Computed values

According to r2SCAN meta-GGA, Cs₂SO₄ (caesium sulphate) (space group Pnma) has a me* of 0.44 m0. At the r2SCAN+rVV10 level, ZrS₂ (zirconium(IV) sulfide) (space group P6₃mc) (biaxial ε∥ = -0.5%, (0001) plane) (remark: doubtful: the result may have an error that comes from the set-up or the analysis) shows a me* of 0.74 m0. At the r2SCAN+D3(BJ) level, ordered Bi₂Te₂.₂₅S₀.₇₅ (space group Pm) shows a me* of 0.24 m0. At the r2SCAN+rVV10 level, SrMgCdBr₆ (space group P3̄1c) shows a me* of 0.41 m0. According to r2SCAN+rVV10, Sr₄BiNTe (space group I4mm) has a me* of 0.34 m0. At the HISS level, VCr₃Se₃S₃ (space group P1) (remark: not the ground state) shows a me* of 0.41 m0. At the r2SCAN+rVV10 level, KInGa₂Cl₈ (space group P3̄m1) shows a me* of 0.62 m0. At the MS0 level, InBiV₂O₈ (space group P2/c) (superlattice with a 2 + 2 repeat) shows a me* of 1.45 m0. According to r2SCAN meta-GGA, Li₃AuO₃ (space group P4₂/mnm) has a me* of 1.60 m0. According to DFT-LDA, zinc-blende cadmium(II) sulfide (space group F4̄3m) (uniaxial [110] strain of +3%) has a me* of 0.10 m0. In the lab, unstrained CdS (P63mc) shows an electron mass of 0.2 m_e (at Γ). According to r2SCAN+U, Ba₂VO₃F (space group Pmmn) has a me* of 3.70 m0. At the r2SCAN+rVV10 level, LaSbTe (space group Pnma) shows a me* of 0.53 m0.